{"compound": "Sr2CeThAs4", "space_group": "P2/m", "method": "r²SCAN+rVV10 shifted to the HSE06 gap", "computed optical absorption onset relative to E_g [eV]": 0.17, "direct absorption edge (α = 10 μm⁻¹) [eV]": 1.32, "direct-transition absorption coefficient α(589 nm) [per μm]": 31, "ideal PCE at 0.5 μm absorber thickness (direct transitions only) [%]": 26.0}
{"compound": "IrPtGe2", "space_group": "P21/m", "method": "r2SCAN", "volume per atom [Å³ per atom]": 16}
{"compound": "tetragonal Pb1 S3 Se2 Zn4", "space_group": "I-4m2, #119", "method": "r2SCAN", "remark": "doubtful", "hole effective mass (harmonic mean over directions) [m_e]": 0.984}
{"compound": "In0.125Al0.875As/GaSb on InAs0.0625P0.9375(001)", "method": "HSE06+SOC", "ΔE_c (second layer relative to the first layer) [eV]": 0.196, "ΔE_v (first layer relative to the second layer) [eV]": -1.20, "computed band gap E_g of the first layer [eV]": 1.66, "computed band gap E_g of the second layer [eV]": 0.658}
{"compound": "tetragonal Ag4 Al3 Zn1", "space_group": "I4/mmm, #139", "method": "r2SCAN", "average interband ε₂ between 800 and 2500 nm": 40}
{"compound": "tetragonal Al3 Ru4 Zr1", "space_group": "P4/mmm, #123", "method": "r2SCAN", "electrical resistivity at 300 K [μΩ-cm]": 15}
{"compound": "cubic Laves phase ZrW2", "method": "r2SCAN", "Drude plasma energy [eV]": 4.6, "rms electron speed at E_F [×10⁶ m/s]": 0.62, "logarithmic average phonon frequency ω_log [meV]": 18, "ħω̄_2 [meV]": 19, "λ⟨(ħω)²⟩ [meV²]": 78, "phonon energy at 50% of the integrated e-ph coupling strength λ [meV]": 18}
{"compound": "rhombohedral CaHfO3 (calcium hafnate)", "space_group": "R-3, #148", "system": "neutral Ca-site vacancy, under calcium-rich conditions", "method": "r2SCAN", "ΔM_tot [μB]": 0.0}